| formula | space group | system | method | remark | result |
|---|---|---|---|---|---|
| Pd2TiSn | I4/mmm | - | r2SCAN | - | formation energy from the elements -0.61 eV/atom |
| CuPt-type In0.5Al0.5P | - | biaxial ε∥ = -3%, (0001) plane | HSE06 | - | mean atomic volume 21.9 Å^3/atom |
| C14H13BrClN3O3 | P-1 | - | r2SCAN+rVV10 | - | Vzz(Br) 76.6 ×10²¹ V/m²; EFG asymmetry parameter η at the Br site 0.12; absolute value of the nuclear quadrupole coupling constant of bromine 572 MHz; highest pure quadrupole resonance frequency of bromine 287 MHz; Vzz(Cl) 35.2 ×10²¹ V/m²; EFG asymmetry parameter η at the Cl site 0.08 |
| BaNiS2O8 | C2/m, No. 12 | - | r2SCAN+U shifted to the HSE06 gap | - | direct absorption edge (α = 1 μm⁻¹) 5.86 eV; theoretical absorption onset energy minus bandgap 0.11 eV; direct absorption edge (α = 10 μm⁻¹) 6.52 eV; 589 nm absorption coefficient due to k-conserving transitions 0.00 per μm; ideal solar conversion efficiency of a 0.5 micron thick PV cell without phonon-assisted absorption 0.0 % |
| Ba3As2P4N8O6 | P-1, No. 2 | - | r2SCAN | - | formation energy from the elements -1.52 eV/atom |
| Mg3Zn2Te5 | I-4m2 | +1.5% uniaxial strain along [001] | LDA | - | theoretical smallest valence-to-conduction band gap at the same k-point 1.626 eV |
| ZnNi9La2 | Cmmm, No. 65 | - | r2SCAN | - | formation energy from the elements -0.26 eV/atom |
| Si7C | P-43m | - | r2SCAN | - | gravimetric heat capacity (T = 300 K) 0.727 J/(g K) |
| amorphous Sb40Se55S5 | - | - | r2SCAN+rVV10 | a learned potential made the glass | specific heat capacity in the harmonic approximation at 100 K 0.202 J/(g K); specific heat capacity in the harmonic approximation at 150 K 0.232 J/(g K); specific heat capacity in the harmonic approximation at 200 K 0.246 J/(g K); specific heat capacity in the harmonic approximation at 250 K 0.253 J/(g K); specific heat capacity in the harmonic approximation at 300 K 0.256 J/(g K); specific heat capacity in the harmonic approximation at 400 K 0.261 J/(g K) |
| MnCu4S4 | I-42m, No. 121 | - | r2SCAN | - | plasma frequency 2.49 eV; rms band velocity at the Fermi level 3.23 ×10⁵ m/s; ρ0λ product 28.2 ×10⁻¹⁶ Ω m²; smallest principal plasma frequency 2.23 eV; largest intraband plasma frequency 2.61 eV; product of bulk resistivity and mean free path (ρ0λ) along the optimal axis 25.7 ×10⁻¹⁶ Ω m² |
| MgZnTe2 | Cm | electrons | HSE06 + SOC | - | S at carrier concentration 1e+18 cm⁻³ and T = 900 K -463 μV K⁻¹; S at carrier concentration 1e+19 cm⁻³ and T = 900 K -278 μV K⁻¹; S at carrier concentration 1e+20 cm⁻³ and T = 900 K -154 μV K⁻¹ |
| ZrRu on 3C-SiC(001) | - | - | r2SCAN with HSE06 band edges | this method failed its lab check | φBn 0.39 eV; φBp 1.83 eV |
| Pd5MgLa2 | I4mm, No. 107 | - | r2SCAN | - | optical absorption per unit volume of a small spherical particle in water between 400 and 700 nm 17 μm²/μm³; optical absorption per unit volume of a small spherical particle in water between 700 and 1350 nm 5.6 μm²/μm³ |
| CsCrGeSeS3 | R-3 | - | HSE06 | - | theoretical minimum direct band gap 2.39 eV; theoretical Eg^SOC 2.35 eV |
| P42/mbc SeO2 (100) covered by Fm-3m Pt (111) | - | - | r2SCAN+rVV10 | this method failed a lab check: work of separation | work of separation per unit area 0.459 J/m2 |
| ordered Hg0.25Cd0.75Te | P-4m2, No. 115 | point defect V_Cd, Wyckoff 2f, x = 0.5, y = 0.5, z = 0.25 | r2SCAN+rVV10 with HSE06 band edges | - | charge-state transition level (2+/0) referenced to the VBM 0.16 eV; charge-state transition level (2+/0) under the CBM 0.95 eV; charge-state transition level (0/-) referenced to the VBM 0.32 eV; charge-state transition level (0/-) under the CBM 0.80 eV; charge-state transition level (-/2-) referenced to the VBM 0.34 eV; charge-state transition level (-/2-) under the CBM 0.77 eV |
| MnFe2Zn6 | C2/m | - | r2SCAN | - | Bader partial charge averaged over Mn sites 0.40 e; Bader partial charge averaged over Fe sites 0.02 e; Bader partial charge averaged over Zn sites -0.07 e |
| TeSe2 | P1, No. 1 | - | r2SCAN+rVV10 | - | electron effective mass m* along a direction tilted 21° from the reciprocal axis b* 0.15 mₑ; me* (16° from [01−1]) 0.21 mₑ; effective mass of conduction electrons along a direction inclined 8° to the reciprocal lattice vector a* 0.33 mₑ |
| W6PCl17 | C2, No. 5 | evaluated at temperature T = 300 K | r2SCAN+U+rVV10 | - | κ_lat 0.75 W m-1 K-1; isotopically pure lattice thermal conductivity 0.76 W m-1 K-1; lattice contribution to the thermal conductivity with 100 nm grains 0.58 W m-1 K-1; thermal diffusivity of the lattice 0.47 mm²/s; heat capacity at constant volume (Cv) 1.61 MJ/(m³ K); Cv-weighted anharmonic phonon linewidth as % of frequency 2.0 |
| V5Cs2O13 | I4mm, No. 107 | - | HSE06 | - | theoretical bandgap 2.59 eV |
| Sc2SbS5 | C2/m | - | r2SCAN+rVV10 | - | theoretical bandgap 1.27 eV |
| GaRuMg2 | P63/mmc, No. 194 | - | r2SCAN | - | cell length a 4.322 Å; cell length c 8.659 Å; density ρ 5.201 g/cm3; average nearest-neighbor distance ⟨dNN⟩ 2.680 Å |
| GaZnTi6 | P4/mmm, No. 123 | - | r2SCAN | - | bulk modulus K 111 GPa |
| TaHf2N3 | Immm, No. 71 | - | PBEsol | - | wavenumber of the lowest-lying optical phonon at the Brillouin zone centre (negative if imaginary) 84.30 cm⁻¹ |
| MgBa2F6 | I4/mmm, No. 139 | biaxial ε∥ = +0.75%, (001) plane | HSE06+BSE | doubtful: the reference from which the result counts may be unsound | electron–hole binding energy of the lowest direct excitonic state 1.200 eV |
| Ga2PtRhCa | P4/nmm, No. 129 | - | r2SCAN | - | Fermi-level DOS projected onto Ca 3d orbitals (per eV per Ca atom) 0.23; Fermi-level DOS projected onto Rh 4d orbitals (per eV per Rh atom) 0.30; Fermi-level DOS projected onto Pt 5d orbitals (per eV per Pt atom) 0.23; Fermi-level DOS projected onto Ga 4s orbitals (per eV per Ga atom) 0.063; Fermi-level DOS projected onto Ga 4p orbitals (per eV per Ga atom) 0.39 |
| MnLiNaS2 | P1, No. 1 | point defect Li_Na[0], supercell size: 30 atoms, reference: pure elements | PBEsol | doubtful: it relaxed to a cell whose proportions differ from the given one's by over 8% | defect formation enthalpy ΔHf -0.03 eV |
| VZr15O32 | P1, No. 1 | - | r2SCAN+U | - | ΔE to next VB (same spin) 0.87 eV; separation of the valence-band edges of the two spin channels 0.91 eV |
| TiSrSiO5 | C2/c, No. 15 | - | r2SCAN | - | theoretical minimum direct band gap 3.40 eV |
| La2Ge5 | Cmmm | - | r2SCAN | - | (ρλ)_max (worst transport axis) 221 ×10⁻¹⁶ Ω m² |
| Ti3S4Te2 | P-3m1, No. 164 | - | N12 | - | density of electronic states g(E) within roughly 0.2 eV on either side of the Fermi level 0.452 states/eV per atom |
| CuIr4La2P3 | P-4m2, No. 115 | - | r2SCAN | - | Vzz(La) 2.45 ×10²¹ V/m²; absolute value of the nuclear quadrupole coupling constant of lanthanum 12.2 MHz; highest pure quadrupole resonance frequency of lanthanum 2.59 MHz; Vzz(Cu) -0.49 ×10²¹ V/m²; EFG asymmetry parameter η at the Cu site 0.00 |